Calculated properties

When monoclinic IrNiTe4 (No. 10) is calculated with r2SCAN+rVV10, the formation energy is -0.3 eV per atom.
When tetragonal ZnPt3Co2 (No. 123) is calculated with DFT (r2SCAN), the formation energy is -0.3 eV per atom.
We ran DFT (r2SCAN) on CaGa2As2 (P2/m) and found that its formation energy is -0.8 eV per atom.
We ran DFT (PBEsol) on orthorhombic CdCs2S2 (No. 72) and found that its formation energy is -1.0 eV per atom.